MACE-MPA-0 (machine-learned potential) run on trigonal Mo1 Nb1 Si1 (P3m1) finished: conventional cell volume (3 atoms) = 48.33 Å³
r²SCAN+rVV10 run on rhombohedral Al6 Si5 (R-3c) finished: conventional cell volume (hexagonal axes, 66 atoms) = 1266 Å³, volume per atom = 19.18 Å³
AM05 run on cubic Cl6 K1 V1 (F-43m) finished: conventional cell volume = 980.9 Å³, number of formula units Z = 4
r2SCAN run on tetragonal Fe3 Ni12 Pd1 (P4/mmm) finished: conventional cell volume = 176.9 Å³, number of atoms in the cell = 16, volume per atom = 11.06 Å³
PBEsol run on monoclinic Ca1 Cd4 P4 Sr1 (C2/m) finished: conventional cell volume = 448.0 Å³, number of formula units Z = 2
rev-vdW-DF2 run on monoclinic ordered BiI0.5Br0.5 (C2/m) finished: conventional cell volume (16 atoms) = 613.0 Å³, volume per atom = 38.31 Å³
PBEsol run on orthorhombic C1 Hf1 N2 Ti3 (Imm2) finished: conventional cell volume (14 atoms) = 161.8 Å³
HSE06 run on Y3IrAl3SnGe (P-6) finished: conventional cell volume (Z = 1) = 185.6 Å³
PBEsol run on monoclinic Mo1 N2 Ti1 (Cc) finished: conventional cell volume = 308.3 Å³, number of atoms in the cell = 32, volume per atom = 9.635 Å³
r2SCAN run on tetragonal Dy1 Rh2 Si2 (I4/mmm) finished: conventional cell volume (Z = 2) = 161.7 Å³
PBEsol run on orthorhombic ordered Mg0.25Zn0.75O (Pmm2) finished: conventional cell volume = 94.33 Å³, number of atoms in the cell = 8
r2SCAN run on hexagonal Mn3 Si1 W2 (P63/mmc) finished: conventional cell volume = 152.3 Å³, number of atoms in the cell = 12
SevenNet-0+D3(BJ) (machine-learned potential) run on cubic Mg2Si finished: conventional cell volume = 247.4 Å³, number of formula units Z = 4
HISS run on BaSrMgSb2 (Cmc21) finished: conventional cell volume = 717.0 Å³, number of atoms in the cell = 20
HSE06 run on monoclinic Al2 B1 Ga1 N4 (Pm) finished: conventional cell volume = 75.07 Å³, number of atoms in the cell = 8, volume per atom = 9.384 Å³
PBE+D3(BJ) run on tetradymite-type Sb2SeTe2 (R-3m) finished: conventional cell volume (hexagonal axes, Z = 3) = 445.2 Å³
r2SCAN run on orthorhombic Al1 Ti4 W3 (Pmmm) finished: conventional cell volume = 127.8 Å³, number of formula units Z = 1
LDA run on L12 LiAu3 finished: conventional cell volume = 62.57 Å³, number of formula units Z = 1
r2SCAN run on trigonal Ir2 P2 Sr1 (P3221) finished: conventional cell volume (15 atoms) = 278.9 Å³, volume per atom = 18.59 Å³
HSE06 run on trigonal Bi1 F6 In1 (P-3) (remark: doubtful: it relaxed to a cell whose proportions differ from the given one's by over 8%) finished: conventional cell volume (Z = 3) = 459.7 Å³
PBEsol run on monoclinic Pb1 Si3 (C2/m) finished: conventional cell volume = 383.4 Å³, number of atoms in the cell = 16
r2SCAN run on tetragonal Ca2 Cu1 In1 S4 (I-42m) finished: conventional cell volume = 412.3 Å³, number of atoms in the cell = 16
r2SCAN run on tetragonal Cs1 Ga1 Mg2 Se4 (I-42m) finished: conventional cell volume (Z = 2) = 459.8 Å³
r2SCAN run on orthorhombic Al8 Ba1 Sr3 (Pmm2) finished: conventional cell volume = 308.3 Å³, number of formula units Z = 1